DFT results

Q: What does DFT-r2SCAN give for orthorhombic CaPdAl [Pbcm, No. 57]?
A: The mean energy of a set of vacancies is 1.47 eV.

Task: estimate the DFT-r2SCAN result for Fe8Zn [I4/mmm].
Answer: mean energy of a set of vacancies 1.71 eV